Compound, Symmetry, System, Theory, Remark, Result
TlCaCuCl4, P21/m, -, r²SCAN+rVV10, -, energy above hull 35 meV/atom; cohesive energy 3.70 eV/atom; density 4.34 g/cm³; formation energy with spin-orbit coupling -1.685 eV/atom
intermetallic SrPdIn2, #63, "(010) surface plane, Sr-terminated, with 2 In beneath", DFT (r2SCAN), -, surface energy 0.66 J/m2
F-43m ZnS(110) on F-43m NbRuSb(110), -, -, r²SCAN+rVV10 with HSE06 band edges, -, valence offset (film less substrate) -1.73 eV; conduction offset (film less substrate) 0.68 eV
Na3P3O6N3H3·H2O, #5, p-type conduction, r²SCAN with spin–orbit coupling, "The holes are so heavy that they may hop rather than move in bands, which the calculation assumes", Seebeck coefficient at 600 K (doping 1e+18 per cm³) 773 μV/K; Seebeck coefficient at 600 K (doping 1e+19 per cm³) 574 μV/K; Seebeck coefficient at 600 K (doping 1e+20 per cm³) 376 μV/K; Seebeck coefficient at 600 K (doping 1e+21 per cm³) 174 μV/K
L12 MnZn3, -, -, DFT (r2SCAN), -, mean Bader charge (Mn) 0.44 e; mean Bader charge (Zn) -0.15 e
pyrite-type CdS2, -, "H interstitial defect, at the chemical potential limit most favorable to the defect", r²SCAN with HSE06 band edges, -, formation energy with Fermi level at valence band top (charge +1) 1.02 eV; formation energy with Fermi level at valence band top (charge -1) 2.07 eV
AgGeInTe4, #82, vacancy on the Ag sublattice, hybrid DFT (HSE06), -, transition level above valence band (0/-1) 0.03 eV; transition level below conduction band (0/-1) 1.32 eV
wolframite-type MnMoO4, #13, absolute temperature 300 K, r²SCAN+U, -, median speed (heat carriers along the best direction) 2.3 km/s; median lifetime (heat carriers along the best direction) 3.4 ps
cadmium zinc telluride (CdZn4Te5), #156, biaxially strained by +1% in the (0001) plane, DFT (r2SCAN), -, lowest optical phonon at the zone centre (negative if imaginary) 15.66 cm⁻¹; mean electronic relative permittivity 7.645; long-wavelength refractive index (mean over directions) 2.765
francium iron fluoride (FrFeF6), #166, -, r²SCAN+U, -, energy above hull 0.0 meV/atom; density 4.49 g/cm³; formation energy with spin-orbit coupling -2.251 eV/atom
Ba3CaTa2O9, P-3m1, electrons, r²SCAN with spin–orbit coupling, -, Seebeck coefficient at 300 K (doping 1e+18 per cm³) -476 μV/K; Seebeck coefficient at 300 K (doping 1e+19 per cm³) -284 μV/K; Seebeck coefficient at 300 K (doping 1e+20 per cm³) -142 μV/K; Seebeck coefficient at 300 K (doping 1e+21 per cm³) -79 μV/K
rubidium lutetium telluride (RbLuTe2), #194, -, PET-MAD-S 1.6 (machine-learned potential), -, lowest optical phonon at the zone centre (negative if imaginary) 26.48 cm⁻¹; mean lattice thermal conductivity at 300 K 2.660 W/(m K); lattice thermal conductivity across the c axis at 300 K 3.176 W/(m K); lattice thermal conductivity along the c axis at 300 K 1.628 W/(m K); mean lattice thermal conductivity at 300 K with a single isotope of each element 2.692 W/(m K)
nickel zinc boride (Ni21Zn2B20), #139, -, DFT (r2SCAN), -, field gradient Vzz (Zn) -1.28 ×10²¹ V/m²; field gradient's asymmetry (Zn) 0.00; quadrupole coupling size (Zn) 3.78 MHz; highest NQR line (Zn) 1.13 MHz
LaMgSb2, P4/nmm, -, r²SCAN+rVV10, -, quadrupole coupling size (Mg) 0.901 MHz; highest NQR line (Mg) 0.270 MHz
dysprosium protactinium nickel boride (DyPaNi2B8), #139, -, "r²SCAN, harmonic", -, "lowest optical phonon at Γ (negative if imaginary) by r2SCAN 111 cm⁻¹; highest phonon at Γ without the LO shift by r2SCAN 1122 cm⁻¹; lowest phonon among the waves that double the cell (negative if imaginary) by r2SCAN 94 cm⁻¹; most imaginary phonon (negative, or 0 if there is none) by r2SCAN 0 cm⁻¹; top of the phonon spectrum by r2SCAN 1122 cm⁻¹; mean phonon frequency by r2SCAN 470 cm⁻¹"
Ni(111) on a LaInO3(100) (orthorhombic perovskite structure) substrate, -, -, r²SCAN+rVV10 with HSE06 band edges, -, electron barrier 1.64 eV
LaFeRuP2, I-4m2, -, DFT (r2SCAN), -, resistivity times mean free path along worst axis 18.5 ×10⁻¹⁶ Ω m²
As4In7N2P, #44, -, PET-OMAD-S+D3(BJ) (machine-learned potential), without LO-TO splitting, highest zone-center phonon frequency 418 cm-1
Li2PbSSe3Si, #8, -, DFT (r2SCAN), -, mean electron effective mass 0.46 m_e
PtNiS4, P2/m, -, HSE06+D3(BJ), -, lowest optical phonon at the zone centre (negative if imaginary) 155.6 cm⁻¹
intermetallic ZrAuCuIn, #216, -, LDA+SOC, -, formation energy -0.39 eV/atom
intermetallic YRhPtZn, #216, -, r²SCAN+D3(BJ), -, density of states within about 0.2 eV of the Fermi level 0.488 states/eV per atom; mean Fermi velocity 4.467 10⁵ m/s
Rb4Au2ICl, P2/m, -, r²SCAN+rVV10, -, mean electron effective mass 0.56 m_e
C5H4ClNO2, #14, -, r²SCAN+rVV10, -, energy above hull 276 meV/atom; cohesive energy 4.96 eV/atom; density 1.73 g/cm³